Simulation summary

formula, symmetry, method, remark, result
B2 AlIr, -, LAK, doubtful, density of states within about 0.2 eV of the Fermi energy 0.240 states/eV per atom; Fermi velocity averaged over the Fermi surface 4.515 10⁵ m/s
rubidium titanium ruthenium oxide (Rb4TiRuO6), "Amm2, #38", r2SCAN+U, -, total magnetic moment per atom 0.0 μB per atom